Simulation summary

PET-MAD-S 1.6 (machine-learned potential) run on ordered InP0.6As0.4 (R3m) finished: elastic constant C44 = 23.72 GPa, Poisson's ratio (Hill average) = 0.307, Vickers hardness (empirical estimate) = 4.101 GPa, longitudinal speed of sound in a polycrystal = 4.385 km/s, transverse speed of sound in a polycrystal = 2.316 km/s, elastic Debye temperature = 257.6 K
DFT (r2SCAN) run on FeGe2 (I4/mcm) finished: bulk modulus = 118 GPa
r2SCAN + spin-orbit coupling run on α-TiNBr (Pmmn) (remark: The undoped crystal's own electrons and holes change the coefficient by 10 μV/K or more up to 10¹⁸ per cm³ at 900 K, and the second set's often at heavier doping and lower temperature too. Those values hang on the gap, and on giving electrons and holes the same relaxation time. r2SCAN usually makes a gap too narrow. HSE06 gives these bands a gap of 1.61 eV) finished: undoped conductivity over relaxation time (a, 600 K) = 0.0028 ×10¹⁸ per Ω m s, undoped conductivity over relaxation time (a, 900 K) = 0.073 ×10¹⁸ per Ω m s, undoped conductivity over relaxation time (b, 600 K) = 0.0018 ×10¹⁸ per Ω m s, undoped conductivity over relaxation time (b, 900 K) = 0.048 ×10¹⁸ per Ω m s, undoped conductivity over relaxation time (c, 600 K) = 2.4e-06 ×10¹⁸ per Ω m s, undoped conductivity over relaxation time (c, 900 K) = 0.00021 ×10¹⁸ per Ω m s
DFT (r2SCAN) run on CuBS2 (P2_1), ε_[001] = +0.75%, uniaxial (remark: doubtful: two programs disagree under PBEsol) finished: hole mass (harmonic mean over directions) = 1.521 m_e
DFT (r2SCAN) run on K2BiWO4(PO4) (Ibca) finished: quadrupole coupling size (Bi) = 46.3 MHz, highest NQR line (Bi) = 7.72 MHz, field gradient Vzz (W) = 7.16 ×10²¹ V/m², field gradient's asymmetry (W) = 0.81, field gradient Vzz (P) = 1.66 ×10²¹ V/m², field gradient's asymmetry (P) = 0.05
hybrid DFT (HSE06) run on ordered W0.75Mo0.25S1.25Te0.75 (Pm), neutral native S interstitial, vs. pure elements, 24 atoms/cell (remark: doubtful: it includes the strain energy of another functional's geometry) finished: formation energy = 1.50 eV
PET-MAD-S 1.6 (machine-learned potential) run on CuGaGe (F-43m) finished: shear modulus (Hill average) = 32.48 GPa, Young's modulus (Hill average) = 86.79 GPa, elastic constant C11 = 122.6 GPa, elastic constant C12 = 71.13 GPa, elastic constant C44 = 37.95 GPa, Poisson's ratio (Hill average) = 0.336
DFT (r2SCAN) run on BaSr2Zn2 (P4/mbm) finished: elastic constant (C11) = 34.8 GPa, elastic constant (C12) = 11.0 GPa, elastic constant (C13) = 15.8 GPa, elastic constant (C33) = 27.7 GPa, elastic constant (C44) = 13.2 GPa, elastic constant (C66) = 11.6 GPa
hybrid DFT (HSE06) run on BiCl3 (P-31m) finished: calculated least direct gap = 3.93 eV, calculated band gap with spin-orbit coupling = 3.00 eV, calculated least direct gap with spin-orbit coupling = 3.00 eV
PET-OMAD-S (machine-learned potential) run on Pd5GeP (P4/mmm), on the lattice of Pd5SnP finished: elastic constant C44 = 41.56 GPa, Poisson's ratio (Hill average) = 0.360, longitudinal speed of sound in a polycrystal = 4.470 km/s, transverse speed of sound in a polycrystal = 2.093 km/s, elastic Debye temperature = 282.8 K
PBE0 run on wurtzite AlN, Zr at the Al position neighboring Sc at the Al position finished: transition level above valence band (+1/0) = 4.72 eV, transition level above valence band (0/-1) = 5.20 eV
r2SCAN+rVV10 run on C22H12Cl2N2O (P-1) finished: volume = 10.9 Å³/atom
hybrid DFT (HSE06) run on RbLiUCl5 (C2/c) finished: sizes of the largest moments within atomic spheres (U) = 2.72 μB
r2SCAN+rVV10 run on cubic GeTe(100)/orthorhombic Sb2Se3(100) interface finished: work of separation = 0.276 J/m², shortest distance across = 2.94 Å, interface dipole = 0.0723 eV
r2SCAN+rVV10 run on FrRbVSe3 (C2/m) finished: volume = 35.4 Å³/atom
OFR2 run on ordered Hf0.5Zr0.5B2 (P6/mmm), (10-10) plane strained biaxially by -2% finished: volume = 9.7 Å³/atom
DFT (PBEsol) run on rhombohedral BiFeO3, ε_[0001] = -0.5%, uniaxial finished: largest spin moment on one atom = 3.517 μB, energy relative to the unstrained cell = 0.117 meV/atom, uniaxial stress, positive in tension = -0.609 GPa; vs experiment: unstrained BiFeO3 (R3c): ordered moment 3.8 μB (for Fe, approximate)
DFT (r2SCAN) run on SrRh2F11 (I4/mcm) finished: density = 3.92 g/cm³
r2SCAN+rVV10 run on LiNO3·3H2O (Cmcm), (112) surface, terminated by O (out of NO3H) over H, NO2H (out of NO3H) and H, from the bulk band edges finished: surface ionization energy = 7.11 eV
DFT (r2SCAN) run on Hf2ZrPd4As4 (Pm) finished: field gradient Vzz (Zr) = -3.08 ×10²¹ V/m², field gradient's asymmetry (Zr) = 0.26, quadrupole coupling size (Zr) = 13.1 MHz, highest NQR line (Zr) = 3.88 MHz
r2SCAN+rVV10 run on FrMn5Te8 (C2/m) finished: states at Fermi level with spin-orbit coupling = 0.43 per eV per atom
DFT (r2SCAN) run on Sr5Ti2N6 (C2/c) finished: elastic constant (C46) = -3.3 GPa
r2SCAN + spin-orbit coupling run on Hf3VTe8 (R-3m) finished: spin magnetisation = 0.05 T
DFT (r2SCAN) run on LiMoOsAl (F-43m) finished: volume = 13.8 Å³/atom